Calculated properties

Cu2CdSnSe4 (space group Fmm2) by PBEsol → conventional cell volume 769.7 Å³, number of atoms in the cell 32
ScRhSnAl4 (space group P4/mmm, No. 123) by PBEsol → cell volume V 123.5 Å³, number of formula units Z 1
Na2Ag2O3 (space group C2/m) by r2SCAN → unit cell volume (Z = 4) 419.4 Å³
Ni2AuCuSn4 (space group P-3m1, No. 164) by AM05 → conventional cell volume 145.8 Å³, number of atoms in the cell 8
CaCuGeSi2 (space group I4mm) by r2SCAN → unit cell volume 175.7 Å³, number of formula units Z 2, volume per atom 17.57 Å³
Mg3ZnSTe3 (space group Pmm2) by PBEsol → cell volume V 232.3 Å³, number of atoms in the cell 8, volume per atom 29.03 Å³
Cd3ZnTe4 (space group P-43m, No. 215) by SCAN → cell volume 261.8 Å³, number of formula units Z 1
tsumoite (BiTe) by rev-vdW-DF2 → unit cell volume 418.7 Å³, number of formula units Z 6